Simulation summary

Formula & Space group & Case & Theory & Remark & Result \\
\hline
AsCdInS & R3m & Ni at the In position (NiIn) & r²SCAN+rVV10 with HSE06 band edges & - & no-phonon line energy for electron trapping by the defect in charge state 0 0.48 eV; d$_{FC}$ (electron capture, initial charge state 0) 0.20 eV; average phonon energy ⟨ħω⟩ for electron trapping at a defect of charge 0 21 meV; lower limit of the Huang-Rhys parameter for electron capture at q = 0 9.2; classical barrier for electron capture by multiphonon emission at a center of charge 0 0.10 eV; photoluminescence peak energy for radiative recombination of a conduction-band electron with the defect in charge state 0 0.28 eV \\
AgTaO3 & R-3c & interstitial Ag & r²SCAN with HSE06 band edges & - & no-phonon line energy for electron trapping by the defect in charge state +2 1.79 eV; d$_{FC}$ (electron capture, initial charge state +2) 0.97 eV; average phonon energy ⟨ħω⟩ for electron trapping at a defect of charge +2 57 meV; lower limit of the Huang-Rhys parameter for electron capture at q = +2 16.9; classical barrier for electron capture by multiphonon emission at a center of charge +2 0.17 eV \\
MgP$_{2}$Sn & I-42d & Sn vacancy (VSn) & r²SCAN with HSE06 band edges & further charges may be stable & no-phonon line energy for electron trapping by the defect in charge state +1 1.51 eV; d$_{FC}$ (electron capture, initial charge state +1) 0.55 eV; average phonon energy ⟨ħω⟩ for electron trapping at a defect of charge +1 21 meV; lower limit of the Huang-Rhys parameter for electron capture at q = +1 26.2; classical barrier for electron capture by multiphonon emission at a center of charge +1 0.42 eV; photoluminescence peak energy for radiative recombination of a conduction-band electron with the defect in charge state +1 0.96 eV \\
MgZn3Se4 & P-43m & Zn on Se's site & DD-RSH-CAM & - & zero-phonon line for hole capture in charge state +1 2.10 eV; structural relaxation energy after a defect of charge +1 captures a hole 0.69 eV; mean phonon energy ħω for hole capture at q = +1 18 meV; S (Huang–Rhys, lower bound) for h⁺ capture at q = +1 38.4; ΔE$_{b}$ (classical, nonradiative hole capture, q = +1) 0.71 eV; emission maximum assuming radiative hole capture by a center of charge +1 1.41 eV \\
marcasite-type OsTe$_{2}$ & - & As at the Te position (AsTe) & r²SCAN with HSE06 band edges & - & no-phonon line energy for electron trapping by the defect in charge state 0 0.86 eV; d$_{FC}$ (electron capture, initial charge state 0) 0.23 eV; average phonon energy ⟨ħω⟩ for electron trapping at a defect of charge 0 21 meV; lower limit of the Huang-Rhys parameter for electron capture at q = 0 10.7; classical barrier for electron capture by multiphonon emission at a center of charge 0 0.44 eV; photoluminescence peak energy for radiative recombination of a conduction-band electron with the defect in charge state 0 0.63 eV \\
CdSTe$_{4}$Zn$_{4}$ & Imm2 & Te vacancy (VTe), site 4d at 0 0.1 0.3 & r²SCAN+rVV10 with HSE06 band edges & - & zero-phonon line for hole capture in charge state +1 1.05 eV; structural relaxation energy after a defect of charge +1 captures a hole 0.93 eV; mean phonon energy ħω for hole capture at q = +1 11 meV; S (Huang–Rhys, lower bound) for h⁺ capture at q = +1 86.1; ΔE$_{b}$ (classical, nonradiative hole capture, q = +1) 0.00 eV \\
AgGa2AsSe2 & I-4m2 & O on As's site & r²SCAN+rVV10 with HSE06 band edges & - & no-phonon line energy for electron trapping by the defect in charge state 0 0.63 eV; d$_{FC}$ (electron capture, initial charge state 0) 0.83 eV; average phonon energy ⟨ħω⟩ for electron trapping at a defect of charge 0 7 meV; lower limit of the Huang-Rhys parameter for electron capture at q = 0 119.2; classical barrier for electron capture by multiphonon emission at a center of charge 0 0.01 eV \\
O$_{8}$SiZr$_{3}$ & I-42m & Zr vacancy (VZr), site 4d at 0 0.5 0.25 & r²SCAN with HSE06 band edges & further charges may be stable & no-phonon line energy for electron trapping by the defect in charge state -1 3.76 eV; d$_{FC}$ (electron capture, initial charge state -1) 3.69 eV; average phonon energy ⟨ħω⟩ for electron trapping at a defect of charge -1 21 meV; lower limit of the Huang-Rhys parameter for electron capture at q = -1 175.6; classical barrier for electron capture by multiphonon emission at a center of charge -1 0.00 eV \\